Formula  Space group  Theory  E$_{hull}$ [meV/atom]  Cohesive energy of the solid [eV per atom]  D(E$_{F}$) [per eV per atom]  Sommerfeld parameter γ from the bare DOS at E$_{F}$ [mJ/(mol K²)]  D$_{calc}$ [g/cm3]  Heat of formation with spin-orbit effects included [eV per atom]
Na2USe3  C2/m  r²SCAN+rVV10  0.0  4.26  0.17  2.46  5.61  -1.536